First-principles data

1. La8PdSn2 (C2/m, #12), (001) face, 12.9 Å slab: HSE06 mean density of states in a window of roughly ±0.2 eV centred on E_F 0.780 states/eV per atom
2. Ti2PtAu (Cmmm): HSE06 mean density of states in a window of roughly ±0.2 eV centred on E_F 0.797 states/eV per atom, ⟨v_F⟩ 4.576 10⁵ m/s
3. Fe4STe3 (P4mm, #99), (001) plane strained biaxially by +4.5%: LDA mean density of states in a window of roughly ±0.2 eV centred on E_F 0.877 states/eV per atom, DOS spin polarization near E_F 14.63 %, maximum atom-resolved spin moment 2.122 μB
4. IrTi (Cmmm, #65): vdW-DF-C09 mean density of states in a window of roughly ±0.2 eV centred on E_F 0.768 states/eV per atom, ⟨v_F⟩ 3.709 10⁵ m/s, G_Hill 81.84 GPa, VRH Young's modulus 221.5 GPa, Poisson's ratio ν_H in the Hill approximation 0.353, longitudinal sound speed in the polycrystalline material 5.151 km/s
5. CaN3Ti2 (Immm, #71), (010) face, 6.2 Å slab: LDA mean density of states in a window of roughly ±0.2 eV centred on E_F 0.318 states/eV per atom
6. Ir4MgSc (F-43m, #216), under uniaxial strain of +0.5% in the [111] direction: r2SCAN+SOC mean density of states in a window of roughly ±0.2 eV centred on E_F 0.877 states/eV per atom
7. Ni4Zn (I4/m, #87), (110) face, 3.9 Å slab: PBEsol mean density of states in a window of roughly ±0.2 eV centred on E_F 1.613 states/eV per atom, DOS spin polarization near E_F -68.79 %, maximum atom-resolved spin moment 0.591 μB
8. Co3Mo3Nb (P-6m2, #187), -2.25% axial strain along [11-20] at fixed cross-section: HSE06 mean density of states in a window of roughly ±0.2 eV centred on E_F 0.596 states/eV per atom